Computed values

| Crystal | Symmetry | Functional | Result |
|---|---|---|---|
| Cs2CN2 | C2/m, #12 | DFT-PBE | unit cell volume 252.4 Å³; number of formula units Z 2 |
| AlNbO4 | P-4m2 | revPBE | unit cell volume (6 atoms) 62.43 Å³ |
| Cu3VSSe3 | R3m | DFT-HSE06 | unit cell volume (hexagonal axes, 24 atoms) 529.6 Å³ |
| Y2Sc5N7 | R-3m, #166 | DFT-r2SCAN | unit cell volume (hexagonal axes, Z = 3) 519.3 Å³ |